Cs2Li4AsSb (Pmm2) | DFT (PBEsol) | lowest optical phonon frequency at Γ (imaginary shown as negative): 31.06 cm⁻¹
Hf2PtS4Se2 (C2/m) | r²SCAN+D3(BJ) | lowest optical phonon frequency at Γ (imaginary shown as negative): 39.18 cm⁻¹
MoGeSi (P-62m) | PET-OMat-S (machine-learned potential) | lowest optical phonon frequency at Γ (imaginary shown as negative): 75.02 cm⁻¹
Ca2Co3Cu (R-3m) | DFT (PBEsol) | lowest optical phonon frequency at Γ (imaginary shown as negative): 129.7 cm⁻¹
Sr2FeO2F2 (I4/mmm) | HSE06 hybrid DFT | lowest optical phonon frequency at Γ (imaginary shown as negative): 118.9 cm⁻¹
ZrAuGa2 (P4/mmm) | DFT (PBEsol) | lowest optical phonon frequency at Γ (imaginary shown as negative): 67.57 cm⁻¹ | basal-plane resistivity due to electron-phonon scattering at 300 K: 19.19 micro-ohm cm | ρc (phonon-limited, 300 K): 14.92 micro-ohm cm | electron-phonon coupling strength λ: 0.345 | electronic mean free path at T = 300 K: 9.144 nm
Cd2Hg2SeTe3 (R3m) | r2SCAN meta-GGA | lowest optical phonon frequency at Γ (imaginary shown as negative): 16.58 cm⁻¹
FeNi4 (Immm), +3% biaxial strain in the (100) plane, other dimensions held | PET-OMat-S (machine-learned potential) | lowest optical phonon frequency at Γ (imaginary shown as negative): 106.9 cm⁻¹